CeAsTe in Pnma | r²SCAN | unit cell volume: 336.0 Å³ | number of formula units Z: 4
trigonal Pb3Y2MoO9 in #164 | PET-OMat-S (machine-learned potential) | volume of the conventional unit cell (Z = 1): 231.6 Å³ | volume per atom: 15.44 Å³
monoclinic Pb5MgTi2Nb2O15 in #8 | r²SCAN | volume of the conventional unit cell: 658.0 Å³ | number of formula units Z: 2
RbY2CsS4 in P-6m2 | PET-OMAD-S (machine-learned potential) | volume of the conventional unit cell: 216.6 Å³ | number of formula units Z: 1 | volume per atom: 27.07 Å³
monoclinic FeAg2CuO4 in #10 | r²SCAN | volume of the conventional unit cell (Z = 1): 94.21 Å³
orthorhombic PdNiGe2 in #31 | MACE-MPA-0 (machine-learned potential) | cell volume V: 121.2 Å³ | number of atoms in the cell: 8
Pt2Au3 in R-3m | HSEsol | cell volume V (hexagonal axes, 15 atoms): 239.7 Å³
monoclinic Y3Ga3Al in #12 | r²SCAN | cell volume V: 625.2 Å³ | number of formula units Z: 4
Co7Si6O12Cl14 in P-3 | r2SCAN+U+rVV10 | unit-cell volume (78 atoms): 1399 Å³ | volume per atom: 17.93 Å³
tetragonal TeMoO6 in #99 | GGA-PBEsol (remark: doubtful) | unit cell volume (Z = 1): 109.3 Å³
orthorhombic TbIr2B2 in #70 | MACE-MPA-0 (machine-learned potential) | unit cell volume (40 atoms): 593.5 Å³ | volume per atom: 14.84 Å³
trigonal AlLuO3 in #156 | GGA-PBE | volume of the unit cell (Z = 1): 62.30 Å³ | volume per atom: 12.46 Å³
rhombohedral BaNiF6 in #148 | r²SCAN | unit-cell volume (hexagonal axes): 328.3 Å³ | number of formula units Z: 3
tetragonal KSn2BrF4 in #123 | r²SCAN | unit-cell volume: 155.4 Å³ | number of formula units Z: 1
tetragonal Eu3BN3 in #123 | r²SCAN | unit cell volume: 111.4 Å³ | number of formula units Z: 1 | volume per atom: 15.92 Å³
orthorhombic SiCO4 in #20 | DFT-LDA | unit cell volume: 233.6 Å³ | number of formula units Z: 4 | volume per atom: 9.733 Å³
tetragonal TeSe in #129 | r²SCAN | unit cell volume: 128.8 Å³ | number of formula units Z: 2
orthorhombic Ni5Ag3 in #69 | GGA-PBEsol | unit cell volume: 406.6 Å³ | number of formula units Z: 4
tetragonal HfWS5 in #107 | AM05 | unit cell volume (Z = 2): 473.2 Å³
tetragonal NiCuAl2 in #123 | GGA-PBEsol | volume of the unit cell (4 atoms): 49.09 Å³
orthorhombic Cr3CAs in #63 | r²SCAN | volume of the unit cell: 251.6 Å³ | number of atoms in the cell: 20
rhombohedral ordered In0.75Al0.25P0.75Sb0.25 in #160 | HSE | volume of the unit cell (hexagonal axes, 24 atoms): 632.8 Å³ | volume per atom: 26.37 Å³
tetragonal WO2 in #136 | r2SCAN+U | conventional cell volume (Z = 2): 70.08 Å³
MgBi2 in C2/m | r2SCAN+rVV10 | unit cell volume: 343.6 Å³ | number of atoms in the cell: 12
triclinic CoVO4 in #2 | r2SCAN+U | unit cell volume: 109.4 Å³ | number of atoms in the cell: 12 | volume per atom: 9.120 Å³
tetragonal HfCrAu6 in #123 | r2SCAN-L (remark: not the ground state) | conventional cell volume (Z = 1): 145.8 Å³ | volume per atom: 18.23 Å³
orthorhombic Bi2InS4 in #55 | r²SCAN | unit cell volume (Z = 2): 346.5 Å³
orthorhombic Cd4SSe3 in #25 | r²SCAN | unit cell volume: 223.5 Å³ | number of formula units Z: 1
triclinic SiGe2P3 in #2 | DFT-LDA | unit cell volume (12 atoms): 241.3 Å³ | volume per atom: 20.11 Å³
monoclinic Ca2MnTaO6 in #11 | r²SCAN | volume of the conventional unit cell: 235.0 Å³ | number of formula units Z: 2
TaMoReS6 in P1 | r2SCAN+rVV10 | cell volume V (Z = 1): 164.5 Å³ | volume per atom: 18.28 Å³
tetragonal NaFeTi2O6 in #99 | PBE+U | unit cell volume (10 atoms): 133.0 Å³